DFT results

orthorhombic Ni-Zn-Ga compound Ni4Zn3Ga (Pmma) | r2SCAN meta-GGA | unscreened intraband plasma energy: 5.72 eV | smallest eigenvalue of the unscreened plasma frequency tensor: 4.75 eV | lowest plasmon energy ħω_pl: 14.18 eV | localized surface plasmon resonance quality factor −ε1/ε2 at 633 nm: 0.50 | solar absorptivity of the opaque material: 37 % | luminous transmittance of a 10 nm thick film: 36 %
tetragonal manganese zinc selenide MnZnSe2 (P-4m2) | r2SCAN+rVV10 (remark: not the ground state) | formation energy: -0.71 eV atom⁻¹
tetragonal SrLaMgNbO6 (I-4) | r2SCAN meta-GGA | per-atom electron population of the occupied La(5d) states: 1.1 | La 5d-band center vs. VBM (occupied states): -2.40 eV | per-atom electron population of the occupied La(4f) states: 0.2 | La 4f-band center vs. VBM (occupied states): -1.43 eV | per-atom electron population of the occupied Nb(4d) states: 2.5 | Nb 4d-band center vs. VBM (occupied states): -3.35 eV
tetragonal Cd2GeSiP4 (I-4) | r2SCAN meta-GGA | electronic dielectric constant: 10.2 | lattice contribution to the permittivity ε_latt: 2.48 | RI: 3.19 | birefringence δ: 0.011 | below-bandgap Fresnel reflectance: 0.274 | electronic contribution to the polarizability: 31.5 Å³ per formula unit
hexagonal Au-Pb compound AuPb (P63/mmc), with the lattice vectors of AuSn | r2SCAN meta-GGA | bulk modulus K: 116 GPa
La3Ni7Rh2 (R-3m) | r2SCAN meta-GGA | per-atom electron population of the occupied La(5d) states: 2.5 | mean energy of the filled lanthanum 5d states measured from the Fermi level: -2.83 eV | per-atom electron population of the occupied La(4f) states: 0.3 | mean energy of the filled lanthanum 4f states measured from the Fermi level: -1.86 eV | per-atom electron population of the occupied Ni(3d) states: 8.8 | mean energy of the filled nickel 3d states measured from the Fermi level: -1.87 eV
trigonal zinc gallium aluminum fluoride ZnGaAlF6 (P312) | r2SCAN meta-GGA | highest linear electro-optical (Pockels) coefficient: 1.20 pm/V | largest product of the cubed refractive index and the Pockels coefficient: 4.38 pm/V | max. EO figure of merit n³r/εr (εr parallel to the field): 0.42 pm/V
tetragonal francium platinum hydride Fr2PtH4 (I4/mmm) | GGA-PBEsol | static dielectric constant ε0: 6.6
tetragonal ordered Sr0.5Ca0.5ZnF4 (I-4), (001) surface plane, terminated by 2 F, with CaZn beneath, from the bulk band edges | r2SCAN meta-GGA | conduction band minimum below the vacuum level: 2.91 eV
amorphous Hf0.66Al0.23Mg0.11O1.775 | r2SCAN+rVV10 (remark: a learned potential made the glass) | amorphous limit of thermal conductivity (Cahill–Pohl) at 300 K: 1.0 W/m-K | κ_min (Cahill-Pohl, high-T limit): 1.2 W/m-K | longitudinal sound velocity: 5.24 km/s | transverse sound velocity vt: 2.74 km/s
monoclinic ZnIn2Se2S2 (C2) | HSE06 hybrid DFT | electronic dielectric constant: 5.94 | RI: 2.44 | birefringence δ: 0.039 | below-bandgap Fresnel reflectance: 0.175 | electronic contribution to the polarizability: 26.2 Å³ per formula unit
cubic ordered Si0.5Sn0.375Ge0.125 (P-43m), C substituting for Ge, substituted fraction x = 1/4 | r2SCAN meta-GGA | length of lattice vector a: 5.820 Å | average distance from the impurity site to the 4 nearest atoms: 2.018 Å | change in cell volume per atom: -3.930 %
trigonal barium magnesium copper arsenide Ba3Mg2Cu2As4 (P-3m1) | HSE06 hybrid DFT (remark: without LO-TO splitting) | highest-frequency Γ mode without LO–TO splitting: 290 cm^-1
ZnMnAl4S8 (P-4) | r2SCAN+rVV10 | theoretical density: 2.75 g/cm³ | energy above the lowest-energy combination of other phases: 22 meV/atom | E_coh: 4.41 eV atom⁻¹
orthorhombic YAlGeO5 (Pbam), T/K = 600 | r2SCAN meta-GGA | median mean free path Λ of thermal energy carriers: 21 nm | median vg (heat carriers): 4.0 km/s | median τ of heat-carrying phonons: 4.8 ps
shandite-type Co3InSnS2 | r2SCAN meta-GGA | magnitude of e²qQ/h at the In site: 467 MHz | highest In NQR frequency: 77.8 MHz | EFG tensor eigenvalue Vzz for Sn: -30.1 ×10²¹ V/m² | ηQ(Sn): 0.00 | EFG tensor eigenvalue Vzz for S: -6.15 ×10²¹ V/m² | ηQ(S): 0.00